Simulation summary

HSE06+SOC gives mobile electrons in orthorhombic Sb₄Se₃S₃ [Pmc2₁, No. 26] a Seebeck coefficient at 300 K (doping 1e+18 per cm³) of -494 μV/K, a Seebeck coefficient at 300 K (doping 1e+19 per cm³) of -301 μV/K, a Seebeck coefficient at 300 K (doping 1e+20 per cm³) of -130 μV/K and a Seebeck coefficient at 300 K (doping 1e+21 per cm³) of -10 μV/K.
GGA-PBEsol predicts that BaPbSSe [R3m] has a lowest optical phonon at the zone centre (negative if imaginary) of 47.23 cm⁻¹, a mean electronic relative permittivity of 8.228, a mean lattice thermal conductivity at 300 K of 1.130 W/(m K), a lattice thermal conductivity across the c axis at 300 K of 1.146 W/(m K), a lattice thermal conductivity along the c axis at 300 K of 1.097 W/(m K) and a mean lattice thermal conductivity at 300 K with a single isotope of each element of 1.132 W/(m K).
r²SCAN predicts that triclinic Ni₅Pt₃O₁₂ [P1, No. 1] has a bulk modulus of 219 GPa.
rev-vdW-DF2 predicts that orthorhombic CsK₂LiCl₄ [Cmmm, No. 65] has an elastic Debye temperature of 206.7 K.
AM05 predicts that tetragonal Co₅AlCu [I4mm, No. 107] (+1.6% isotropic strain within the (001) plane) has a magnetic moment of 0.92 μB/atom.
ωB97X predicts that monoclinic C₂₂Cl₁₄ [C2/m, No. 12] has a computed smallest direct gap of 6.690 eV.
DD-RSH-CAM gives a lithium atom occupying a calcium lattice site in anti-K2NiF4-type Ca₄Sb₂O (Wyck. 4c, x/a = 0, y/b = 0.5, z/c = 0) a transition level above valence band (0/-1) of 0.01 eV and a transition level below conduction band (0/-1) of 1.72 eV.
r²SCAN gives Cu4Ge2Se3S3 [Pm] a density of 4.744 g/cm³, a mean distance to the nearest neighbour of 2.286 Å, a lattice constant a of 5.332 Å, a lattice constant b of 3.662 Å, a lattice constant c of 13.35 Å and a β of the conventional cell of 100.3 °.
PBEsol+DMFT gives A15 V₃Au (-1% [001] uniaxial strain) a largest lasting moment of a d shell in the paramagnet of 0.538 μB, a largest instantaneous moment of a d shell of 1.992 μB and a mass enhancement of the quasiparticles of 1.518.
r²SCAN shifted to the HSE06 gap predicts that monoclinic Li₂TiOS₂ [P2₁/c, No. 14] has a refractive index at 589 nm (along c) of 2.18, a refractive index at 589 nm (along b) of 2.33 and a refractive index at 589 nm (perpendicular to the bc plane) of 2.56.
r²SCAN predicts that the 193Ir Mössbauer spectrum of monoclinic Ir₄SnSi₃ [Pm, No. 6] has a mean isomer shift against Ir metal of -0.31 mm/s.
HSE gives rhombohedral Rb₂KAu₃Bi₂ [R3̄m, No. 166] (at p = 2 GPa) a computed band gap of 1.31 eV.
r²SCAN gives monoclinic Cr₂OSe [P2₁/m, No. 11] an energy above hull of 166 meV/atom, a cohesive energy of 4.30 eV/atom and a density of 5.39 g/cm³.
r²SCAN gives an arsenic atom occupying a copper lattice site in orthorhombic Cu₂ZnSiSe₄ [Pmn2₁, No. 31] (on 1 of 8 sublattice sites) a lattice constant a of 7.750 Å, a lattice constant b of 6.903 Å, a lattice constant c of 6.508 Å and a change in volume per atom of 2.971 %.
r²SCAN predicts that ZrPdGe [Pnma] has a quadrupole coupling size (Pd) of 22.3 MHz, a highest NQR line (Pd) of 6.11 MHz, a field gradient Vzz (Ge) of 5.49 ×10²¹ V/m², a field gradient's asymmetry (Ge) of 0.12, a quadrupole coupling size (Ge) of 26.0 MHz and a highest NQR line (Ge) of 4.33 MHz.
r²SCAN gives tetragonal TbNi₂Ge₂ [I4/mmm, No. 139] a rms displacement along one axis at 0 K (Tb) of 0.034 Å, a rms displacement along one axis at 0 K (Ni) of 0.046 Å and a rms displacement along one axis at 0 K (Ge) of 0.040 Å.
r²SCAN gives RbLi2BrCl2 [Immm] (+1.6% uniaxial strain along [010], other dimensions held) an electron effective mass of 0.41 m_e.
r²SCAN with HSE06 band edges predicts that a film of Sr on Ge(110) has an electron barrier of 0.70 eV and a hole barrier of -0.05 eV.
r²SCAN+D3(BJ) gives a neutral vacant molybdenum site (next to 8 V) in rhombohedral V₄Mo₃ [R3̄m, No. 166] (V-rich case, periodic cell with 28 atoms) a formation energy of 3.49 eV.
HSE predicts that monoclinic MnZrF₆ [C2/m, No. 12] has a computed least direct gap of 5.69 eV.
r²SCAN predicts that hexagonal Ba₂SrSi₆ [P6/mmm, No. 191] has a mean Bader charge (Ba) of 1.11 e, a mean Bader charge (Sr) of 1.34 e and a mean Bader charge (Si) of -0.59 e.
r²SCAN+D3(BJ)-ATM predicts that triclinic C₁₄H₂₂CuN₄ [P1̄, No. 2] (at p = 1 GPa) has a magnetic moment of 0.02 μB/atom.
r²SCAN gives trigonal TlBaIO₆ [P3̄1c, No. 163] an energy above hull of 0.0 meV/atom, a cohesive energy of 3.70 eV/atom, a density of 6.22 g/cm³ and a formation energy with spin-orbit coupling of -1.186 eV/atom.
r²SCAN+U gives cubic K₂LiVCl₆ [Fm3̄m, No. 225] an electron effective mass of 12.00 m_e.
r²SCAN gives a neutral vacant cadmium site in rhombohedral CdHg₃Se₂Te₂ [R3m, No. 160] (32-atom simulation cell, with respect to the elemental phases) a formation energy of 2.69 eV.
r²SCAN+rVV10 gives rhombohedral Y₈PdTe₄Se₃ [R3̄m, No. 166] a shear modulus of 37.8 GPa, a Young's modulus of 95.7 GPa, a Poisson ratio of 0.27, a density of 6.10 g/cm³, a hydrostatic bulk modulus of 68.2 GPa and a universal anisotropy index of 1.4.
r²SCAN with HSE06 band edges gives a nickel atom occupying an antimony lattice site in orthorhombic CoSbS₃ [Pnma, No. 62] (under the most favorable growth conditions for the defect) a formation energy with Fermi level at valence band top (charge +1) of 1.98 eV, a formation energy with Fermi level at valence band top (charge 0) of 1.24 eV, a formation energy with Fermi level at valence band top (charge -1) of 1.45 eV, a formation energy with Fermi level at valence band top (charge -2) of 2.40 eV and a formation energy with Fermi level at valence band top (charge -3) of 3.54 eV.
MACE-MPA-0 (machine-learned potential) gives Mg2NbO3 [C2/m] a volume of 10.4 Å³/atom.
r²SCAN gives orthorhombic Cu₄CdHgI₈ [Amm2, No. 38] a volume of 33.3 Å³/atom.
r²SCAN predicts that Ba2CaMoO6 [C2/m] has a hole mass (along c) of 3.0 m_e, a hole mass (along b) of 3.1 m_e and a hole mass (normal to the bc plane) of 3.5 m_e.
r²SCAN gives tetragonal MgZr₄Zn [P4/mmm, No. 123] a bulk modulus of 79 GPa.
r²SCAN gives Pd4AuGaP [P4/mmm] (remark: metallic, and in good metals electrons carry most of the heat) a bulk over shear modulus of 3.68, a longitudinal sound speed of 4.54 km/s, a transverse sound speed of 2.03 km/s, a mean sound speed of 2.29 km/s, a Debye temperature of 275 K and a minimum lattice thermal conductivity of 0.78 W/(m K).